At the r²SCAN level, the (111) ytterbium ruthenate surface (space group Fd-3m, no. 227) (outermost layer 3 O, subsurface O) shows a work function Φ of 5.98 eV.
At the r²SCAN level, the (0001) Fe6Si surface (space group R-3m, no. 166) (outermost layer Fe, subsurface Fe, Fe, Fe and Fe) shows a work function Φ of 3.64 eV.